First-principles data

compound & space group & system & method & remark & result \\
\hline
Ca3AgZn & P21/m & - & r²SCAN & - & mean Bader charge (Ca) 1.25 e; mean Bader charge (Ag) -2.39 e; mean Bader charge (Zn) -1.37 e \\
ZrNb2C3 & Immm & (001) surface, ending in half a plane of ZrC over NbC & r²SCAN & - & surface energy 2.4 J/m² \\
InGa3N2Sb2 & R3m & (11-20) surface, 3.8 Å film & HSE06 & - & surface electron affinity 3.4 eV \\
Sr$_3$Co$_2$CmO$_8$ & Cm, no. 8 & - & r2SCAN+U & - & states at Fermi level with spin-orbit coupling 0.08 per eV per atom \\
EuClF & P4/nmm, no. 129 & at 300 K & r²SCAN & - & lattice thermal conductivity (a) 3.5 W/(m K); lattice thermal conductivity (b) 3.5 W/(m K); lattice thermal conductivity (c) 1.9 W/(m K) \\
Pt3As2 & C2/c & - & r²SCAN & - & interband ε2 (3 eV) 15; interband ε2 (5 eV) 9.0 \\
amorphous Ge$_5$S$_{37}$Sb$_{58}$ & - & - & r2SCAN+rVV10 & a learned potential made the glass & harmonic heat capacity (500 K) 0.284 J/(g K); harmonic heat capacity (600 K) 0.285 J/(g K) \\
BaNiRuP2 & I-4m2 & - & r2SCAN with spin–orbit coupling & - & spin magnetisation 0.07 T \\
SrScMg$_2$In$_4$ & R$\bar{3}$m, no. 166 & - & r²SCAN & - & field gradient's asymmetry (Mg) 0.00; quadrupole coupling size (Mg) 4.12 MHz; highest NQR line (Mg) 1.24 MHz \\
Cr$_2$S$_3$ & R$\bar{3}$c, no. 167 & - & r2SCAN with spin–orbit coupling & - & spin magnetisation 0.82 T \\
C$_6$H$_6$N$_2$O$_5$ & P$\bar{1}$, no. 2 & - & r2SCAN+rVV10 & - & formation energy -0.5 eV per atom \\
KNaAgSbS$_4$ & I$\bar{4}$, no. 82 & - & r2SCAN+rVV10 & - & density 3.40 g/cm³; energy above competing phases 10 meV/atom; cohesive energy 3.28 eV/atom \\
LiHgVO$_4$ & Cmcm, no. 63 & temperature: 300, grain: 50 & HSE06 & - & lattice thermal conductivity along c at 300 K by the Boltzmann equation in HSE06 2.95 W/(m K); share of the lattice thermal conductivity in HSE06 at 300 K that is left in grains of 50 nm 71.7 % \\
C6H7BrN2O2 & Fdd2 & - & HSE06 & - & calculated least direct gap 3.14 eV; calculated band gap with spin-orbit coupling 3.05 eV \\
Ba2PdGa2 & C2/m & - & r²SCAN & - & electrons per atom (filled shells, Ga 4p) 2.5; band centre from the Fermi level (filled shells, Ga 4p) -1.67 eV \\
LaCr$_{0.25}$V$_{0.75}$O$_3$ & Pnma, no. 62 & disordered solid solution & r2SCAN+U & - & mixing energy 3.5 meV/atom; interaction parameter 0.093 eV per shared site; density 6.55 g/cm³; volume above Vegard's law 0.1 % \\
Cu$_2$Ag$_2$AuZn$_2$ & C2/m, no. 12 & - & r²SCAN & - & absorption of a small sphere in water (400 to 700 nm) 27 μm²/μm³; absorption of a small sphere in water (700 to 1350 nm) 0.94 μm²/μm³ \\
D019 Ni$_3$In & - & - & PBEsol, quasi-harmonic to first order & - & mean linear thermal expansion at 300 K by PBEsol 12.6 10⁻⁶/K; mean linear thermal expansion from 300 to 1000 K by PBEsol 13.3 10⁻⁶/K; mean Grüneisen parameter at 300 K by PBEsol 2.01; thermal pressure coefficient at 300 K by PBEsol 6.44 MPa/K \\
CuSi$_2$BS$_6$ & I$\bar{4}$2d, no. 122 & - & r²SCAN & - & density 2.95 g/cm³; energy above competing phases 34 meV/atom; cohesive energy 4.32 eV/atom \\
Ca5Ga2Sb6 & Pbam & - & r2SCAN+rVV10 & - & electron effective mass 0.29 electron masses \\
ZnGa$_5$O$_8$ & F$\bar{4}$3m, no. 216 & - & r²SCAN & metallic, and in good metals electrons carry most of the heat & bulk over shear modulus 2.67; longitudinal sound speed 6.84 km/s; transverse sound speed 3.42 km/s; mean sound speed 3.83 km/s; Debye temperature 519 K; minimum lattice thermal conductivity 1.6 W/(m K) \\
amorphous Si$_{0.71}$Y$_{0.2}$La$_{0.09}$O$_x$N$_y$ (N/(N+O) = 0.32) & - & - & r2SCAN+rVV10 & a learned potential made the glass & density 3.66 g/cm³ \\
K2HgO2 & I4/mmm & (110) surface, ending in K2HgO2 over K2HgO2 & r²SCAN & - & outer atoms move out from slab middle (K) -0.01 Å; outer atoms move out from slab middle (Hg) -0.04 Å; outer atoms move out from slab middle (O) -0.05 Å \\
Hf$_6$MnCo$_5$ & Cmmm, no. 65 & - & r²SCAN & - & sizes of spin moments (with spin-orbit coupling, Hf) 0.17 μB; sizes of spin moments (with spin-orbit coupling, Mn) 0.29 μB; sizes of spin moments (with spin-orbit coupling, Co) 1.34 μB; net spin moment (with spin-orbit coupling) 4.30 μB per formula unit \\